Calculated properties

TiZr2N3 (space group P-3m1, #164) by DFT (LDA) -> cell volume (Z = 1) 64.58 Å³
AlBP2 (space group P-6m2, #187) by PBE+D3(BJ) -> unit-cell volume 77.23 Å³, number of atoms in the cell 4